Calculated properties

| crystal | theory | remark | formation energy [eV/atom] |
|---|---|---|---|
| amorphous Si–La–Ta–O (16.1 at.% Si, 14.3 at.% La, 4.5 at.% Ta and 65 at.% O) | r2SCAN | a learned potential made the glass | -3.290 |